| Crystal | Symmetry | Case | Theory | r2SCAN BTE lattice thermal conductivity along c at 300 K [W/mK] |
|---|---|---|---|---|
| lanthanum tantalate (LaTaO$_4$) | P2$_1$/c | temperature: 300 | DFT (r2SCAN) | 2.87 |